Computed values

vanadium dioxide(B) by GGA-PBE => volume of the conventional unit cell 276.4 Å³, number of formula units Z 8, volume per atom 11.52 Å³
ZrI2 (P-3m1) by r²SCAN+D3(BJ) => cell volume 93.41 Å³, number of formula units Z 1
Pb<sub>2</sub>Sn<sub>2</sub>S<sub>3</sub>Te (Pmm2) by BEEF-vdW => unit cell volume 236.2 Å³, number of formula units Z 1
PdAg<sub>7</sub> (Fm-3m) by DFT-LDA => cell volume (32 atoms) 504.0 Å³, volume per atom 15.75 Å³
In<sub>2</sub>SbSe<sub>5</sub> (P-3m1) by r²SCAN+rVV10 => unit cell volume (16 atoms) 443.5 Å³
ZrTi3O8 (Pm) by rigid-ion Morse (force field) => cell volume 214.4 Å³, number of formula units Z 1
SrO<sub>4</sub> (strontium superoxide) (P2/m) by TM => unit-cell volume 72.70 Å³, number of formula units Z 1
W<sub>3</sub>GeSi<sub>5</sub> (Fmm2) by PET-OMAD-S (machine-learned potential) => conventional cell volume 490.8 Å³, number of atoms in the cell 36
Zr3N2 (R-3m) by GGA-PBEsol => unit-cell volume (hexagonal axes, Z = 3) 212.9 Å³
TlPuVO<sub>6</sub> (C2) by r²SCAN => unit cell volume 328.9 Å³, number of formula units Z 2
GaAlTe<sub>5</sub> (I-4) by r²SCAN+rVV10 => unit cell volume 442.5 Å³, number of formula units Z 2, volume per atom 31.61 Å³
Sn<sub>2</sub>Mo<sub>3</sub>Ge<sub>5</sub> (I-4m2) by SCAN => unit cell volume (Z = 2) 470.2 Å³
ZnCd<sub>3</sub>P<sub>8</sub> (P1) by r²SCAN => volume of the conventional unit cell 268.8 Å³, number of atoms in the cell 12
Ge3PbC4 (P-6m2) by rev-vdW-DF2 => volume of the unit cell (Z = 1) 140.7 Å³
rhombohedral chromium tribromide by vdW-DF2 => unit cell volume (hexagonal axes) 704.4 Å³, number of formula units Z 6, volume per atom 29.35 Å³
PdAl<sub>2</sub> (Fm-3m) by GGA-PBE => unit cell volume 210.5 Å³, number of atoms in the cell 12, volume per atom 17.54 Å³
LuTi<sub>2</sub>Ga<sub>4</sub> (I4/mmm) by PET-OMAD-S (machine-learned potential) => unit cell volume 234.7 Å³, number of formula units Z 2, volume per atom 16.77 Å³
InBN<sub>2</sub> (P-4m2) by GGA-PBEsol => cell volume V (Z = 1) 39.71 Å³
LiCuAl2Se4 (I-4) by GGA-PBEsol => cell volume (16 atoms) 350.6 Å³, volume per atom 21.91 Å³
Hf3AlP (Cmcm) by MACE-MPA-0 (machine-learned potential) => unit cell volume 391.4 Å³, number of atoms in the cell 20
Ga3N2P (Imm2) by DFT-LDA => unit cell volume 162.3 Å³, number of atoms in the cell 12, volume per atom 13.52 Å³
LiMgLaPd<sub>2</sub> (F222) by r²SCAN => unit cell volume 408.6 Å³, number of formula units Z 4
Rh2ZnMg (P4/mmm) by r²SCAN => unit cell volume 56.12 Å³, number of atoms in the cell 4
PdSe (palladium(II) selenide) (P4<sub>2</sub>/mbc) by BLYP => conventional cell volume 1054 Å³, number of formula units Z 24, volume per atom 21.95 Å³